CsKZrF6 (P312) | r2SCAN+D3(BJ) | average electronic part of the relative permittivity: 1.897 | mean long-wavelength refractive index: 1.377 | refractive index difference ne − no: -0.021
cubic Ca3PbO5 (P-43m) | DFT-LDA (remark: doubtful) | average electronic part of the relative permittivity: 7.374 | mean long-wavelength refractive index: 2.716
rhombohedral diindium trioxide (R-3), shear strain of +0.75% between the [11-20] and [1-100] directions | DFT (PBEsol) (remark: doubtful) | average electronic part of the relative permittivity: 4.838 | mean long-wavelength refractive index: 2.199; vs lab value: unstrained In2O3 (Ia-3): electronic permittivity 4.08 (single crystal), refractive index 1.95 (at 1250 nm)
trigonal Rb2NaTa3O9 (P-3m1) | DFT (PBEsol) | average electronic part of the relative permittivity: 5.632 | mean long-wavelength refractive index: 2.373 | refractive index difference ne − no: -0.004
rhombohedral ZnPbF6 (R-3) | DFT-LDA (remark: doubtful) | average electronic part of the relative permittivity: 4.017 | mean long-wavelength refractive index: 2.004
K2GeCl6 (I4/m), +1.5% shear strain between [100] and [001] | N12 | average electronic part of the relative permittivity: 2.845 | mean long-wavelength refractive index: 1.687
tetragonal calcium dicarbide (P42/mnm) | DFT (PBEsol) | average electronic part of the relative permittivity: 3.822 | mean long-wavelength refractive index: 1.955 | refractive index difference ne − no: -0.071; vs lab value: CaC2 (orthorhombic): size of the birefringence 0.05; CaC2 (phase not stated): refractive index 1.75 (at 589 nm, tetragonal form)
tetragonal YLuVAsO8 (I-4m2) | LDA+U | average electronic part of the relative permittivity: 4.046 | mean long-wavelength refractive index: 2.011 | refractive index difference ne − no: 0.181
rhombohedral La2InGaO6 (R-3) | r2SCAN meta-GGA | average electronic part of the relative permittivity: 4.586 | mean long-wavelength refractive index: 2.142 | refractive index difference ne − no: -0.091
monoclinic InGaSe3 (Cc) | DFT (PBEsol) (remark: doubtful) | average electronic part of the relative permittivity: 8.467 | mean long-wavelength refractive index: 2.910
monoclinic FrAgCu2TeSe (C2/m), (2,2) superlattice | DFT (PBEsol) (remark: doubtful) | average electronic part of the relative permittivity: 5.860 | mean long-wavelength refractive index: 2.421
monoclinic C2P4O4Se3 (C2/c) | r2SCAN+D4 (remark: doubtful) | average electronic part of the relative permittivity: 4.377 | mean long-wavelength refractive index: 2.092
monoclinic MgV2S6 (C2/m), +3% biaxial strain parallel to (001) | DFT (PBEsol) (remark: doubtful) | average electronic part of the relative permittivity: 10.86 | mean long-wavelength refractive index: 3.295
orthorhombic Be4Te3Se (Amm2) | HLE16 | average electronic part of the relative permittivity: 5.695 | mean long-wavelength refractive index: 2.386
tetragonal Rb2MgI4 (I4/mmm), lattice fixed to that of Cs2MgI4 | BLYP | average electronic part of the relative permittivity: 2.997 | mean long-wavelength refractive index: 1.731 | refractive index difference ne − no: -0.050
tetragonal IrTaO4 (I41md) | DFT (PBEsol) (remark: doubtful) | average electronic part of the relative permittivity: 9.384 | mean long-wavelength refractive index: 3.063
triclinic Cu2GaBTeSe3 (P1) | DFT (PBEsol) (remark: doubtful) | average electronic part of the relative permittivity: 11.59 | mean long-wavelength refractive index: 3.404
tetragonal HfSiS4 (I41/amd) | r2SCAN meta-GGA | average electronic part of the relative permittivity: 7.539 | mean long-wavelength refractive index: 2.746 | refractive index difference ne − no: 0.234
tetragonal Cs2HfBr4I2 (I4/mmm) | r2SCAN meta-GGA | average electronic part of the relative permittivity: 3.330 | mean long-wavelength refractive index: 1.825 | refractive index difference ne − no: 0.060